| compound | space group | system | theory | isomer shift against a source in SmPd3 (Gd) [mm/s] | quadrupole coupling (Gd) [mm/s] | field gradient Vzz (Gd) [×10²¹ V/m²] | field gradient's asymmetry (Gd) |
|---|---|---|---|---|---|---|---|
| Gd2USe5 | Pnma, #62 | 155Gd Mössbauer resonance | r2SCAN | 0.66 | 3.18 | 7.23 | 0.90 |
| GdNi2GeSi | I4mm | 155Gd Mössbauer spectrum | r2SCAN | 0.55 | -0.69 | -1.57 | 0.00 |
| RbGdAgTe3 | Cmcm | 155Gd Mössbauer spectrum | r2SCAN+rVV10 | 0.53 | -2.35 | -5.35 | 0.90 |